Simulation summary

- alpha-TeVO4 in P21/c, +0.5% biaxial strain in the (100) plane: HSEsol calculated band gap 2.4 eV
- C13H14ClN in #4: HSE06 calculated band gap 3.6 eV
- C18H16N2O2 in #2: HSE06 calculated band gap 3.0 eV
- Br6MgSn in #148, +1.5% biaxial strain in the (0001) plane: GW (G0W0@HSE06) calculated band gap 3.2 eV
- AsLiO6Te in #163: HSE06 calculated band gap 4.7 eV
- TaTi2Si3 in P2/m, (100) surface, 8.4 Å film: HSE06 calculated band gap 0.0 eV
- CsGaSi7Te12 in R3: HSE06 calculated band gap 2.4 eV
- AuMgO2 in #2: HSE06 calculated band gap 2.0 eV
- As4GaIn5Sb2 in #156: HISS calculated band gap 0.0 eV
- KLaMgBr6 in P-31c: HSE06 calculated band gap 5.4 eV
- CaF2 in Fm-3m: LDA calculated band gap 7.3 eV [experimental value: band gap = 11.8 eV]
- Mg3MoN3 in #63: r²SCAN calculated band gap 0.1 eV
- Br2H4O2Pb in #12: SG4 calculated band gap 3.4 eV
- NaTe2Tl in #187: SCAN+rVV10 calculated band gap 0.0 eV
- O6Sr3W in #14: GW (G0W0@r²SCAN) calculated band gap 5.1 eV
- AuCl3 in P21/c, -1% biaxial strain in the (001) plane: rev-vdW-DF2 calculated band gap 1.0 eV
- LiS4SbSn in #74: HSE06 calculated band gap 0.6 eV
- EuIrSiN in P4/nmm: r²SCAN calculated band gap 0.0 eV
- AgCl8Cs3Mg2 in #164: HSE06 calculated band gap 5.2 eV
- NiV2O6·4H2O in #15: r²SCAN+U calculated band gap 2.8 eV
- B2TiV in #14, 2 + 2 superlattice: LAK calculated band gap 0.0 eV
- Bi2Te3-type In2Te3 in R-3m, +2.25% uniaxial strain along [11-20], other dimensions held: rVV10 calculated band gap 0.0 eV [experimental value: unstrained In2Te3 (F-43m): band gap = 1.2 eV]
- AsBa4BrClRh in #10, +2% uniaxial strain along [010], other dimensions held: PBEsol0 calculated band gap 1.9 eV
- AlCoCu2Pt2 in #42: PBEsol+DMFT calculated band gap 0.0 eV
- Cs2Cu3O3Tl in #82: r²SCAN+U calculated band gap 1.2 eV
- Al2O3 in #14: HSE12s calculated band gap 6.6 eV [experimental value: Al2O3 (phase not stated): band gap = 8.7 eV (approximate value)]
- AlCr4S8 in #216: HSE06 calculated band gap 0.0 eV
- Ba2GaO6Ru in #225: HSE06 calculated band gap 2.2 eV
- Al3As2Ga3P4 in #25: DD-RSH-CAM calculated band gap 2.2 eV
- AlGaSe3 in #36: MN12-SX calculated band gap 1.8 eV
- H2PRb in #15: HSE06 calculated band gap 3.0 eV
- AlBa2GaGe2Zn4 in #38: HSE06 calculated band gap 0.0 eV